DFT results

formula, space group, case, method, remark, result
BaTiV2O8, C2/m, electrons, HSE06 + spin-orbit coupling, -, Seebeck coefficient at 600 K (doping 1e+18 per cm³) -628 μV/K; Seebeck coefficient at 600 K (doping 1e+19 per cm³) -430 μV/K; Seebeck coefficient at 600 K (doping 1e+20 per cm³) -236 μV/K; Seebeck coefficient at 600 K (doping 1e+21 per cm³) -65 μV/K
ZnCaSrSb₂, Cmc2₁, valence-band holes, r2SCAN + spin-orbit coupling, "The undoped crystal's own electrons and holes change the coefficient by 10 μV/K or more up to 10¹⁹ per cm³ at 600 K and up to 10¹⁹ at 900 K, and the second set's often at heavier doping and lower temperature too. Those values, of which some even have their sign reversed, hang on the gap, and on giving electrons and holes the same relaxation time. r2SCAN usually makes a gap too narrow. HSE06 gives these bands a gap of 0.42 eV", Seebeck coefficient at 600 K (doping 1e+18 per cm³) 91 μV/K; Seebeck coefficient at 600 K (doping 1e+19 per cm³) 255 μV/K; Seebeck coefficient at 600 K (doping 1e+20 per cm³) 122 μV/K
Sn₂RbCl₅, I4/mcm, conduction-band electrons, HSE06 + spin-orbit coupling, -, Seebeck coefficient at 600 K (doping 1e+18 per cm³) -619 μV/K; Seebeck coefficient at 600 K (doping 1e+19 per cm³) -422 μV/K; Seebeck coefficient at 600 K (doping 1e+20 per cm³) -236 μV/K; Seebeck coefficient at 600 K (doping 1e+21 per cm³) -119 μV/K
ordered Hg₀.₂₅Cd₀.₇₅S, Pmn2₁, valence-band holes, r2SCAN + spin-orbit coupling, -, Seebeck coefficient at 600 K (doping 1e+18 per cm³) 674 μV/K; Seebeck coefficient at 600 K (doping 1e+19 per cm³) 476 μV/K; Seebeck coefficient at 600 K (doping 1e+20 per cm³) 283 μV/K; Seebeck coefficient at 600 K (doping 1e+21 per cm³) 115 μV/K
TlPt2Se3, P-3m1, electrons, HSE06 + spin-orbit coupling, -, Seebeck coefficient at 600 K (doping 1e+18 per cm³) -654 μV/K; Seebeck coefficient at 600 K (doping 1e+19 per cm³) -457 μV/K; Seebeck coefficient at 600 K (doping 1e+20 per cm³) -264 μV/K; Seebeck coefficient at 600 K (doping 1e+21 per cm³) -101 μV/K
CuIn2PS2, I-4m2, electrons, r2SCAN + spin-orbit coupling, "The undoped crystal's own electrons and holes change the coefficient by 10 μV/K or more up to 10¹⁸ per cm³ at 600 K and up to 10¹⁹ at 900 K, and the second set's often at heavier doping and lower temperature too. Those values hang on the gap, and on giving electrons and holes the same relaxation time. r2SCAN usually makes a gap too narrow. HSE06 gives these bands a gap of 0.97 eV", Seebeck coefficient at 600 K (doping 1e+18 per cm³) -160 μV/K; Seebeck coefficient at 600 K (doping 1e+19 per cm³) -120 μV/K; Seebeck coefficient at 600 K (doping 1e+20 per cm³) -49 μV/K
C₄H₅AgN₂, P2₁/c, valence-band holes, HSE06 + spin-orbit coupling, -, Seebeck coefficient at 600 K (doping 1e+18 per cm³) 759 μV/K; Seebeck coefficient at 600 K (doping 1e+19 per cm³) 561 μV/K; Seebeck coefficient at 600 K (doping 1e+20 per cm³) 362 μV/K; Seebeck coefficient at 600 K (doping 1e+21 per cm³) 160 μV/K
ZnV2O2F8, P-1, electrons, HSE06 + spin-orbit coupling, "The electrons are so heavy that they may hop rather than move in bands, which the calculation assumes", Seebeck coefficient at 600 K (doping 1e+18 per cm³) -858 μV/K; Seebeck coefficient at 600 K (doping 1e+19 per cm³) -659 μV/K; Seebeck coefficient at 600 K (doping 1e+20 per cm³) -460 μV/K; Seebeck coefficient at 600 K (doping 1e+21 per cm³) -260 μV/K
GaScO₃, P6₃cm, valence-band holes, r2SCAN + spin-orbit coupling, -, Seebeck coefficient at 600 K (doping 1e+18 per cm³) 836 μV/K; Seebeck coefficient at 600 K (doping 1e+19 per cm³) 637 μV/K; Seebeck coefficient at 600 K (doping 1e+20 per cm³) 439 μV/K; Seebeck coefficient at 600 K (doping 1e+21 per cm³) 241 μV/K
Mo2TeSe2S, P3m1, holes, HSE06 + spin-orbit coupling, -, Seebeck coefficient at 600 K (doping 1e+18 per cm³) 16 μV/K; Seebeck coefficient at 600 K (doping 1e+19 per cm³) 17 μV/K; Seebeck coefficient at 600 K (doping 1e+20 per cm³) 23 μV/K; Seebeck coefficient at 600 K (doping 1e+21 per cm³) 34 μV/K
AlY₂F₉, P-3m1, valence-band holes, r2SCAN + spin-orbit coupling, "The holes are so heavy that they may hop rather than move in bands, which the calculation assumes", Seebeck coefficient at 600 K (doping 1e+18 per cm³) 863 μV/K; Seebeck coefficient at 600 K (doping 1e+19 per cm³) 664 μV/K; Seebeck coefficient at 600 K (doping 1e+20 per cm³) 466 μV/K; Seebeck coefficient at 600 K (doping 1e+21 per cm³) 267 μV/K
Ba3Ga2N4, Pnna, holes, HSE06 + spin-orbit coupling, -, Seebeck coefficient at 600 K (doping 1e+18 per cm³) 761 μV/K; Seebeck coefficient at 600 K (doping 1e+19 per cm³) 563 μV/K; Seebeck coefficient at 600 K (doping 1e+20 per cm³) 365 μV/K; Seebeck coefficient at 600 K (doping 1e+21 per cm³) 174 μV/K